DFT results

At the AMSET without the carriers' screening of phonons (r2SCAN's bands fitted to HSE06's, with spin-orbit coupling) level, In<sub>4</sub>S<sub>3</sub> (Cmc2<sub>1</sub>) (temperature: 600, bands: hse06, carriers: holes, doping: 19) shows a Seebeck coefficient with 10¹⁹ holes per cm³ at 600 K by AMSET of 325 μV/K, a peak power factor with holes at 600 K by AMSET of 6.6 μW/(cm K²), a peak power factor with holes at 600 K by AMSET along the best axis of 11.7 μW/(cm K²), a ratio of the best axis's peak power factor with holes at 600 K by AMSET to the worst axis's at that doping of 10.8 and a peak figure of merit with holes at 600 K for an assumed lattice of 0.26.